Calculated properties

At the DFT (r2SCAN) level, CuNiCo$_{4}$ (P3m1, #156) shows a lattice constant a of 2.470 Å, a lattice constant c of 12.29 Å, a density of 9.159 g/cm³ and a mean distance to the nearest neighbour of 2.457 Å.